DFT results

| formula | symmetry | system | theory | result |
|---|---|---|---|---|
| MgZn7O8 | R3m | neutral O vacancy (site 2 of 8), 48-atom cell, from the pure elements | r²SCAN | formation enthalpy 4.1 eV |
| Ba2HfMnSe5 | #36 | 300 K | r2SCAN+rVV10 | median speed of the phonons responsible for heat conduction along the hardest heat-flow direction 1.2 km/s; median lifetime of heat-carrying phonons along the direction of lowest thermal conductivity 21 ps |